* Li2CoW2O8 in P-1, at 600 K: r2SCAN+U frequency at which the normalised accumulated lattice thermal conductivity reaches 50% 67 cm^-1, frequency at which the normalised accumulated lattice thermal conductivity reaches 90% 353 cm^-1
* BaZn2Si2O7 in Cmcm, at 600 K: r2SCAN frequency at which the normalised accumulated lattice thermal conductivity reaches 50% 49 cm^-1, frequency at which the normalised accumulated lattice thermal conductivity reaches 90% 154 cm^-1
* Al2SbP in P-4m2, no. 115, T/K = 300: r2SCAN+rVV10 frequency at which the normalised accumulated lattice thermal conductivity reaches 50% 63 cm^-1, frequency at which the normalised accumulated lattice thermal conductivity reaches 90% 129 cm^-1
* Sc2AlMoO6 in R3, no. 146, T/K = 300: r2SCAN+U frequency at which the normalised accumulated lattice thermal conductivity reaches 50% 85 cm^-1, frequency at which the normalised accumulated lattice thermal conductivity reaches 90% 198 cm^-1
* LiGaRh4O8 in F-43m, no. 216, T/K = 600: r2SCAN frequency at which the normalised accumulated lattice thermal conductivity reaches 50% 75 cm^-1, frequency at which the normalised accumulated lattice thermal conductivity reaches 90% 167 cm^-1
* Li4As2O7 in P-1, at 300 K: r2SCAN frequency at which the normalised accumulated lattice thermal conductivity reaches 50% 54 cm^-1, frequency at which the normalised accumulated lattice thermal conductivity reaches 90% 195 cm^-1
* Sr2BiAlS5 in Cmc21, at 300 K: r2SCAN frequency at which the normalised accumulated lattice thermal conductivity reaches 50% 39 cm^-1, frequency at which the normalised accumulated lattice thermal conductivity reaches 90% 209 cm^-1
* Ba2NiIrO6 in Fm-3m, no. 225, T/K = 300: r2SCAN+U frequency at which the normalised accumulated lattice thermal conductivity reaches 50% 72 cm^-1, frequency at which the normalised accumulated lattice thermal conductivity reaches 90% 158 cm^-1
* In2GaVO6 in R3, no. 146, T/K = 600: r2SCAN+U frequency at which the normalised accumulated lattice thermal conductivity reaches 50% 67 cm^-1, frequency at which the normalised accumulated lattice thermal conductivity reaches 90% 162 cm^-1
* Sr3CoScO6 in R-3c, no. 167, T/K = 600: r2SCAN+U frequency at which the normalised accumulated lattice thermal conductivity reaches 50% 94 cm^-1, frequency at which the normalised accumulated lattice thermal conductivity reaches 90% 334 cm^-1
* Ca4GeSi in R-3m, at 600 K: r2SCAN frequency at which the normalised accumulated lattice thermal conductivity reaches 50% 71 cm^-1, frequency at which the normalised accumulated lattice thermal conductivity reaches 90% 164 cm^-1
* BaZnP2O7 in P-1, at 300 K: r2SCAN frequency at which the normalised accumulated lattice thermal conductivity reaches 50% 50 cm^-1, frequency at which the normalised accumulated lattice thermal conductivity reaches 90% 188 cm^-1
* KMgAs in P4/nmm, at 600 K: r2SCAN+rVV10 frequency at which the normalised accumulated lattice thermal conductivity reaches 50% 66 cm^-1, frequency at which the normalised accumulated lattice thermal conductivity reaches 90% 206 cm^-1
* SrCa2S3 in Immm, no. 71, T/K = 300: r2SCAN frequency at which the normalised accumulated lattice thermal conductivity reaches 50% 74 cm^-1, frequency at which the normalised accumulated lattice thermal conductivity reaches 90% 168 cm^-1
* La2MgZnS5 in Cmc2_1, no. 36, T/K = 600: r2SCAN frequency at which the normalised accumulated lattice thermal conductivity reaches 50% 47 cm^-1, frequency at which the normalised accumulated lattice thermal conductivity reaches 90% 123 cm^-1
* Sc6IrO12 in R-3, no. 148, T/K = 600: r2SCAN frequency at which the normalised accumulated lattice thermal conductivity reaches 50% 69 cm^-1, frequency at which the normalised accumulated lattice thermal conductivity reaches 90% 267 cm^-1